Computed values

| compound | space group | case | functional | remark | result |
|---|---|---|---|---|---|
| amorphous Sb35Ge25Se40 | - | - | r2SCAN+rVV10 | a learned potential made the glass; its conductivities tend to be high | amorphous limit of thermal conductivity (Cahill–Pohl) at room temperature 0.32 W m⁻¹ K⁻¹; high-temperature minimum thermal conductivity (Cahill model) 0.33 W m⁻¹ K⁻¹; longitudinal speed of sound 2.64 km s⁻¹; transverse sound velocity 1.45 km s⁻¹ |
| YScSe3 | Cmcm | - | HSE06 | - | calculated E$_g$ (direct) 1.40 eV |
| Pd$_5$Ag$_2$As | I4/mmm, tetragonal | - | PET-MAD-S 1.6 (machine-learned potential) | doubtful: it relaxed to a cell whose proportions differ from the given one's by over 8% | elastic stiffness coefficient c$_{44}$ 65.34 GPa; polycrystalline Poisson's ratio ν (Hill average) 0.373; polycrystalline longitudinal elastic wave velocity v$_l$ 4.131 km s⁻¹; polycrystalline transverse sound velocity 1.858 km s⁻¹; θ$_D$^el 250.3 K |
| NbMo3S8 | Cm | - | r2SCAN+D3(BJ) | - | formation energy per atom -1.12 eV/atom |
| C$_{14}$H$_{10}$ClN$_3$O$_3$S | P$\bar{1}$, triclinic | - | r2SCAN+rVV10 shifted to the HSE06 gap | - | direct optical absorption onset E$_{onset}$ at 1 μm⁻¹ 2.94 eV; calculated onset energy in excess of the band gap E$_g$ 0.01 eV; direct optical absorption onset E$_{onset}$ at 10 μm⁻¹ 3.39 eV; coefficient of direct absorption for 589 nm light 0.00 per μm; ideal solar cell efficiency for a 0.5 μm thick absorber with direct absorption only 5.0 % |
| TaFeRuPt | Pmmm, orthorhombic | - | r2SCAN+SOC | - | spin-only saturation magnetization μ₀M_s 0.54 T |
| K$_2$NaBi | F$\bar{4}$3m, cubic | - | LDA | - | calculated minimum vertical band gap 0.232 eV |
| Pd$_4$Au$_3$Sn$_2$ | C2/m, monoclinic | - | r2SCAN | - | Pd 4d electron count per atom (filled states) 9.4; band center ε_4d − E$_F$ of occupied Pd states -2.97 eV; Au 5d electron count per atom (filled states) 9.7; band center ε_5d − E$_F$ of occupied Au states -4.68 eV; Sn 5s electron count per atom (filled states) 1.4; band center ε_5s − E$_F$ of occupied Sn states -8.11 eV |
| Cs$_2$Li$_2$TiO$_4$ | P$\bar{1}$, triclinic | holes | HSE06+SOC | The holes are so heavy that they may hop rather than move in bands, which the calculation assumes | highest power factor normalised by the relaxation time at room temperature 7.6 ×10¹⁰ W/(m K² s); highest power factor normalised by the relaxation time at 600 K 9.6 ×10¹⁰ W/(m K² s); highest power factor normalised by the relaxation time at 900 K 10 ×10¹⁰ W/(m K² s) |
| YbRu$_2$Ge$_2$ | I4/mmm, tetragonal | Yb 4d core level, reference: fcc ytterbium, in space group 225 | r2SCAN | - | BE shift 0.82 eV; initial-state contribution to the core-level shift 0.27 eV; core-level shift due to final-state effects 0.55 eV |
| TaCo$_4$Ir | F$\bar{4}$3m, cubic | - | r2SCAN | - | Ta 5d electron count per atom (filled states) 4.2; band center ε_5d − E$_F$ of occupied Ta states -3.11 eV; Co 3d electron count per atom (filled states) 7.7; band center ε_3d − E$_F$ of occupied Co states -3.20 eV; Ir 5d electron count per atom (filled states) 8.0; band center ε_5d − E$_F$ of occupied Ir states -3.42 eV |
| Ca3Mg2Cu2As4 | P-3m1 | on the lattice of Sr3Mg2Cu2As4 | HSE06 | - | mean nearest-neighbour distance 2.746 Å; average distance from the Ca site to its first coordination shell 3.241 Å |
| Fm-3m AgCl(100) on Pnma Sb2S3(100) | - | - | r2SCAN+rVV10 with HSE06 band edges | - | VBM of the film relative to the substrate 0.06 eV; CBM of the film relative to the substrate 0.63 eV |
| Zn4Te3Se | P-43m | Eu on Zn's site | r2SCAN+rVV10 with HSE06 band edges | - | E$_{ZPL}$ (electron capture, initial charge +1) 1.87 eV; reorganisation energy λ for electron capture by a centre of charge +1 0.13 eV; PL peak position for radiative electron capture by the +1 charge state 1.74 eV; emission bandwidth at room temperature for electron capture by a center of charge +1 0.19 eV |
| ThCu2Si2 | I4/mmm | (112) surface | r2SCAN | - | work function φ 4.32 eV |
| AuPS$_2$ | Pm, monoclinic | - | r2SCAN+rVV10 and r2SCAN | - | dimensionless Fröhlich coupling strength for electrons 0.256; stabilisation energy of the electron polaron 11 meV; polaronic electron mass 0.37 m_e; valence-band Fröhlich constant 0.423; E$_{bind}$ of the hole polaron 19 meV; polaronic hole mass 1.0 m_e |
| C$_6$H$_5$O$_3$N | P2$_1$/m, monoclinic | - | r2SCAN+rVV10 | - | N 2p electron count per atom (filled states) 2.6; occupied N 2p band center relative to the valence band maximum -7.14 eV |
| ZrReSe$_4$ | P$\bar{1}$, triclinic | neutral Re vacancy defect, 36-atom supercell, referenced to the pure elements | r2SCAN+D3(BJ) | - | defect formation energy 2.91 eV |
| C11H17NO3 | P1 | - | r2SCAN+rVV10 | - | E above hull 182 meV per atom; E$_{coh}$ 4.55 eV/atom; calculated density 1.32 g/cm^3 |
| VSnSb | Fddd, orthorhombic | - | r2SCAN | - | Sb 5s electron count per atom (filled states) 1.7; band center ε_5s − E$_F$ of occupied Sb states -9.68 eV; Sb 5p electron count per atom (filled states) 3.3; band center ε_5p − E$_F$ of occupied Sb states -3.71 eV |
| Fe$_3$Sb(PO$_4$)$_6$ | R3, rhombohedral | - | r2SCAN+U | - | V$_{zz}$(Sb) -0.18 ×10²¹ V/m²; η of the EFG at Sb 0.00; absolute value of eQV_zz/h at the antimony nucleus 2.39 MHz; Sb NQR frequency ν$_{NQR}$ (highest line) 0.717 MHz |
| Ca$_3$AsCl$_3$ | Pm$\bar{3}$m, cubic | holes | HSE06+SOC | - | thermopower S with 1e+18 carriers/cm³ at 600 K 562 μV/K; thermopower S with 1e+19 carriers/cm³ at 600 K 366 μV/K; thermopower S with 1e+20 carriers/cm³ at 600 K 184 μV/K; thermopower S with 1e+21 carriers/cm³ at 600 K 77 μV/K |
| IrRh$_2$Al$_3$ | P4/mmm, tetragonal | - | PBEsol | - | min. optical phonon freq. at Γ (imag. as negative) 103.3 cm-1 |
| SrCaCu2 | Amm2 | - | r2SCAN | - | incompressibility 32 GPa |